B$_2$Pd$_3$Yb (P6/mmm, #191); PBEsol+SOC (remark: 4f levels left out); theoretical energy gap: 0.00 eV
BaFe2(P2O7)2 (P-1), at 300 K; r²SCAN+U; median mean free path of heat-carrying phonons: 16 nm; v$_{median}$ of heat-carrying phonons: 2.7 km s⁻¹; median lifetime of heat-carrying phonons: 6.3 ps
CaSn$_2$Zn (Cmcm, #63); r²SCAN; E$_{form}$: -0.34 eV/atom
YMnInS₃ (Pnma); r²SCAN; E$_{form}$: -1.41 eV/atom
AlMnNd$_3$S$_7$ (P6$_3$, #173); r²SCAN; B/G: 1.93; longitudinal sound velocity: 4.77 km s⁻¹; shear wave velocity: 2.64 km s⁻¹; average speed of sound: 2.94 km s⁻¹; Debye temperature T$_D$: 312 K; glass limit of κ$_{lat}$: 0.71 W/(m K)
BaMgInSn2 (I-4m2); r²SCAN; modulus of elasticity in shear: 13.7 GPa; elastic modulus: 36.8 GPa; Poisson ratio: 0.35; density: 5.62 g/cm^3; B: 39.7 GPa; universal anisotropy factor A$_U$: 0.78
Pd$_6$PtTa$_2$ (C2/m, #12); r²SCAN; CIELAB lightness: 79; a* value: 1; CIELAB b*: 1; CIELAB chroma: 1
Rh$_2$RuY$_5$ (Pbam, #55); r²SCAN; imaginary part of the interband dielectric function at 0.5 eV: 47; imaginary part of the interband dielectric function at 0.75 eV: 47; imaginary part of the interband dielectric function at 1 eV: 37; imaginary part of the interband dielectric function at 1.25 eV: 26; imaginary part of the interband dielectric function at 1.5 eV: 21; imaginary part of the interband dielectric function at 2 eV: 21
In4C2SSe (I-4); r²SCAN; density: 5.758 g/cm^3; mean nearest-neighbour distance: 2.305 angstrom; unit-cell edge length a: 5.642 angstrom; cell parameter along the c axis: 10.77 angstrom; average of the 2 shortest interatomic distances from the In site: 2.181 angstrom
C$_2$InSnZr$_4$ (P$\bar{6}$m2, #187); r²SCAN; real part of the dielectric function at 633 nm: 2.8; dielectric loss factor ε″ at 633 nm wavelength: 17
AmLaLiO$_6$Sb (P$\bar{1}$, #2); r²SCAN; first-neighbor distance r(Sb–O): 1.98 angstrom; first-neighbor distance r(Li–O): 2.10 angstrom; first-neighbor distance r(Am–O): 2.34 angstrom; first-neighbor distance r(La–O): 2.40 angstrom
Ag$_3$Ga$_4$InLa$_2$ (P$\bar{4}$m2, #115); r²SCAN; mean Bader effective charge Q$_B$ of La: 1.54 e; mean Bader effective charge Q$_B$ of Ag: -0.73 e; mean Bader effective charge Q$_B$ of In: -0.08 e; mean Bader effective charge Q$_B$ of Ga: -0.20 e
Ge$_2$Hf$_2$Rh (P4/mbm, #127); r²SCAN; CIELAB lightness: 74; a* value: 2; CIELAB b*: -3; CIELAB chroma: 3
Ag3O (P-31m); r²SCAN; magnetic moment per atom: 0.00 Bohr magnetons per atom
orthorhombic perovskite GaO$_3$Y, $\mathrm{S_{O}}$ defect (4-fold site), 1 in 24; r²SCAN; theoretical largest E$_g$ near the Fermi energy: 4.059 eV; theoretical electronic gap between occupied and empty levels: 4.059 eV
Hf4Mn3Rh (P2/m); r²SCAN; largest sphere-integrated spin magnetisation: 3.39 μ_B
Cu$_4$GaSc$_5$ (P4/mmm, #123); r²SCAN; principal component of the electric field gradient at the gallium site: -3.83 ×10²¹ V/m²; electric field gradient asymmetry η at the gallium nucleus: 0.00; Ga quadrupolar coupling magnitude: 15.8 MHz; highest nuclear quadrupole resonance frequency of gallium: 7.92 MHz
Li$_2$Rb$_2$S$_4$U (C2/m, #12); r²SCAN+rVV10; E$_{form}$: -1.67 eV/atom
BaH$_2$O$_{14}$P$_4$Si (P$\bar{1}$, #2), at 600 K; r²SCAN; median mean free path of heat-carrying phonons: 1.9 nm; v$_{median}$ of heat-carrying phonons: 2.4 km s⁻¹
C$_4$Nb$_2$SiTa (P3m1, #156), at 4.5 GPa; r²SCAN; wavenumber of the lowest-lying optical phonon at the Brillouin zone centre (negative if imaginary): 77.93 cm-1
KP$_2$S$_6$Sb (P2$_1$, #4); r²SCAN; energy separation between the two highest valence bands: 0.05 eV
ORhSbY (P4/nmm, #129); r²SCAN; CIELAB lightness: 72; a* value: -2; CIELAB b*: 3; CIELAB chroma: 3
AuGeInS$_3$ (Cmcm, #63); HSE06 + SOC; intrinsic electrical conductivity in the a direction divided by the relaxation time at 600 K: 3.6e-05 ×10¹⁸ per Ω m s; intrinsic electrical conductivity in the a direction divided by the relaxation time at 900 K: 0.0038 ×10¹⁸ per Ω m s
AlZn$_8$ (I4/mmm, #139); GGA-PBEsol (remark: without LO-TO splitting); ω$_{max}$(Γ): 236 cm-1